Calculated properties

## CoRu2Sc3 [Cmmm, No. 65]
r²SCAN results
volume per atom: 16.1 Å³ per atom